Within HSE06, CoIrSb2Te2 (space group P21) is found to have a calculated band gap of 0.96 eV.